According to PBEsol + spin-orbit coupling, WMo3 [P2/m] has a superconducting gap parameter Δ of 0.039 meV, a London penetration depth λ_L of 29 nm, a superconducting coherence length of 3300 nm, a renormalized Sommerfeld coefficient γ_0(1 + λ_ep) of 6.9 mJ/(K² mol of formula units), a sum of the spin-up and spin-down DOS at the Fermi energy of 0.53 per eV per atom and a Drude plasma energy of 8.0 eV. According to PBEsol, N6Ti4Zr [No. 63] has a superconducting gap parameter Δ of 2.0 meV, a superconducting gap spread of 51 %, a London penetration depth λ_L of 81 nm, a superconducting coherence length of 19 nm, a renormalized Sommerfeld coefficient γ_0(1 + λ_ep) of 17 mJ/(K² mol of formula units) and a sum of the spin-up and spin-down DOS at the Fermi energy of 0.36 per eV per atom. According to r²SCAN, CNb3Si [No. 63] has a superconducting gap parameter Δ of 0.18 meV, a superconducting gap spread of 47 %, a London penetration depth λ_L of 65 nm, a superconducting coherence length of 330 nm, a renormalized Sommerfeld coefficient γ_0(1 + λ_ep) of 7.5 mJ/(K² mol of formula units) and a sum of the spin-up and spin-down DOS at the Fermi energy of 0.44 per eV per atom. At the PBEsol + spin-orbit coupling level, InIrRuY2 [No. 44] shows a superconducting gap parameter Δ of 0.074 meV, a London penetration depth λ_L of 81 nm, a superconducting coherence length of 690 nm, a renormalized Sommerfeld coefficient γ_0(1 + λ_ep) of 9.5 mJ/(K² mol of formula units), a sum of the spin-up and spin-down DOS at the Fermi energy of 0.56 per eV per atom and a Drude plasma energy of 2.9 eV. According to r²SCAN, Mg6NSi2 [No. 225] has a superconducting gap parameter Δ of 0.14 meV, a superconducting gap spread of 44 %, a London penetration depth λ_L of 70 nm, a superconducting coherence length of 450 nm, a renormalized Sommerfeld coefficient γ_0(1 + λ_ep) of 11 mJ/(K² mol of formula units) and a sum of the spin-up and spin-down DOS at the Fermi energy of 0.36 per eV per atom. According to r²SCAN, Cu2InLu2 [No. 127] has a superconducting gap parameter Δ of 0.064 meV, a London penetration depth λ_L of 53 nm, a superconducting coherence length of 1100 nm, a renormalized Sommerfeld coefficient γ_0(1 + λ_ep) of 12 mJ/(K² mol of formula units), a sum of the spin-up and spin-down DOS at the Fermi energy of 0.69 per eV per atom and a Drude plasma energy of 4.5 eV. At the r²SCAN level, AlPd2Sr2 [No. 43] shows a superconducting gap parameter Δ of 0.052 meV, a London penetration depth λ_L of 96 nm, a superconducting coherence length of 840 nm, a renormalized Sommerfeld coefficient γ_0(1 + λ_ep) of 11 mJ/(K² mol of formula units), a sum of the spin-up and spin-down DOS at the Fermi energy of 0.63 per eV per atom and a Drude plasma energy of 2.4 eV. According to r²SCAN, Mg2N2Zr [No. 164] has a superconducting gap parameter Δ of 0.019 meV, a London penetration depth λ_L of 57 nm, a superconducting coherence length of 4900 nm, a renormalized Sommerfeld coefficient γ_0(1 + λ_ep) of 3.6 mJ/(K² mol of formula units), a sum of the spin-up and spin-down DOS at the Fermi energy of 0.23 per eV per atom and a Drude plasma energy of 4.0 eV.